First-principles data

HSE06+D3(BJ) run on H2GaBr5 [P1, #1] finished: conventional cell volume = 215.6 Å³, number of atoms in the cell = 8
GFN1-xTB (tight binding) run on ordered Sn0.5Ge0.5 [P6_3mc, #186] finished: cell volume = 113.1 Å³, number of atoms in the cell = 4
r2SCAN meta-GGA run on Ti2SnGeO8 [Immm, #71] finished: cell volume V = 253.5 Å³, number of formula units Z = 2
PET-MAD-S 1.6 (machine-learned potential) run on C54-TiSi2 finished: unit cell volume (24 atoms) = 332.5 Å³, volume per atom = 13.85 Å³
r2SCAN+D4 run on AlNH2 [Cm, #8] finished: volume of the unit cell = 77.75 Å³, number of formula units Z = 2
BLYP run on TiC [P63/mmc] finished: unit cell volume (4 atoms) = 44.56 Å³
r2SCAN meta-GGA run on MgBeBN [P-3m1, #164] finished: cell volume V (8 atoms) = 66.88 Å³
r2SCAN+rVV10 run on K2Sn2Si2O7 [P-3m1] finished: volume of the conventional unit cell (13 atoms) = 199.2 Å³
r2SCAN+U+rVV10 run on VBr2 [R-3m, #166] finished: volume of the unit cell (hexagonal axes) = 231.1 Å³, number of atoms in the cell = 9, volume per atom = 25.68 Å³
r2SCAN meta-GGA run on Cr3Si [Pm-3n, #223] finished: volume of the conventional unit cell = 89.44 Å³, number of formula units Z = 2
DFT-LDA run on AlIn3 [Pm-3m, #221] finished: unit cell volume = 90.92 Å³, number of formula units Z = 1, volume per atom = 22.73 Å³
PBEsol+D3(BJ) run on NaO2Cl [C2/c, #15] finished: unit cell volume = 226.4 Å³, number of formula units Z = 4